Within r2SCAN, hexagonal Ti3Mg2O8 (P6_3mc) is found to have a ferroelectric switching barrier (upper bound) of 455 meV/atom, an upper limit on the depth of the polar energy well of 168 meV/atom, an upper bound on the theoretical polarization switching field of 761 MV/cm and a total-energy difference E(nonpolar reference) − E(polar) of 168 meV/atom.
Within r2SCAN, rhombohedral ScH6P3O12 (R3c) is found to have a ferroelectric switching barrier (upper bound) of 98.2 meV/atom, an upper limit on the depth of the polar energy well of 98.2 meV/atom, an upper bound on the theoretical polarization switching field of 89.3 MV/cm and a total-energy difference E(nonpolar reference) − E(polar) of 98.2 meV/atom.